Calculated properties

With r2SCAN+rVV10 with dielectric-dependent hybrid r2SCAN band edges, we obtain for a tetragonal CuAlSe2(101)/tetragonal ZnGeAs2(101) stack, coincidence cell 2 (remark: this method missed its lab check) a valence band offset ΔE_v (positive if lower in ZnGeAs2) of -1.21 eV and a conduction band offset ΔE_c (positive if lower in ZnGeAs2) of 0.37 eV.
With r2SCAN+rVV10, we obtain for ZrPtSi3 (space group P2/m) a DOS near E_F (about ±0.2 eV) of 0.241 states/eV per atom.